Task: estimate the r2SCAN result for orthorhombic Sr3Cu9Si2 (space group Immm, orthorhombic).
Answer: unit cell volume 509.9 Å³ and number of atoms in the cell 28